Computed values

PET-OMAD-S (machine-learned potential) run on B4N3P in Pmm2 finished: cell volume (8 atoms) = 57.32 Å³
PBE0 run on CsLu7S11 in Cmce finished: volume of the conventional unit cell = 3893 Å³, number of atoms in the cell = 152, volume per atom = 25.61 Å³
r2SCAN run on O4PtSn in I4/m finished: volume of the unit cell = 1054 Å³, number of atoms in the cell = 48
r2SCAN+rVV10 run on Cs2Lu2SSb2 in I4/mmm finished: unit cell volume (14 atoms) = 500.5 Å³, volume per atom = 35.75 Å³
r2SCAN run on AgAu2InO6Sc2 in C2/m finished: cell volume V (24 atoms) = 339.1 Å³
r2SCAN+rVV10 run on K2PbO2 in P-1 finished: unit cell volume = 436.0 Å³, number of formula units Z = 4
r2SCAN run on CoGa8Ni3Sc4 in Cm finished: unit cell volume = 489.3 Å³, number of atoms in the cell = 32, volume per atom = 15.29 Å³
r2SCAN run on Cd2Zn5S7 in R3m finished: unit cell volume (hexagonal axes, Z = 3) = 889.2 Å³
r2SCAN run on BaS4Tb2 in Pnma finished: unit-cell volume (Z = 4) = 728.3 Å³
r2SCAN+U run on F6PbZn in R-3 finished: unit cell volume (hexagonal axes, Z = 3) = 331.4 Å³
PBE+D3 run on AsCa4Sb in I4mm finished: unit-cell volume = 349.6 Å³, number of formula units Z = 2
r2SCAN run on CoIn8Y2 in P4/mmm finished: unit cell volume (Z = 1) = 252.1 Å³
r2SCAN+rVV10 run on BaGe2Te5 in Fd-3m finished: cell volume = 4778 Å³, number of formula units Z = 16
r2SCAN run on LaRhSi3 in I4mm finished: unit cell volume = 180.1 Å³, number of atoms in the cell = 10
r2SCAN+rVV10 run on IrSe5Y7 in Cmc2_1 finished: cell volume V = 1280 Å³, number of formula units Z = 4, volume per atom = 24.62 Å³
PET-OMAD-S (machine-learned potential) run on SnSi7 in P-43m finished: cell volume V = 172.5 Å³, number of atoms in the cell = 8